Calculated properties

formula & symmetry & case & theory & remark & result \\
\hline
triclinic C26H26Br2N4O2 & P-1 & - & r2SCAN+rVV10 & - & calculated energy band gap 1.28 eV \\
Ba4TiSb4 & P42/nmc & Nb on Ti's site & r2SCAN+rVV10 with HSE06 band edges & further charges may be stable & zero-phonon energy for hole capture at a centre of charge 0 0.88 eV; E_rel (h⁺ capture at q = 0) 0.18 eV; mean phonon energy of the q → q + 1 hole-capture transition with q = 0 17 meV; photoluminescence peak energy for radiative recombination of a valence-band hole with the defect in charge state 0 0.70 eV \\
cubic Tl2PtCl6(110) contacted by cubic TaIr3(110) & - & - & r2SCAN+rVV10 with HSE06 band edges & this method failed a lab check: a barrier's change between two metals on one substrate & ΦBn 0.27 eV; ΦBp 2.30 eV \\
orthorhombic TiK2F5 & Pnma & - & r2SCAN+U & - & phonon cut-off frequency ν_max 634 cm-1; maximum longitudinal phonon frequency at the Gamma point 634 cm-1; ⟨ωph⟩ 231 cm-1; first-moment Debye temperature 444 K; largest gap in the phonon spectrum 0 cm-1; zero-point energy 43.0 meV per atom \\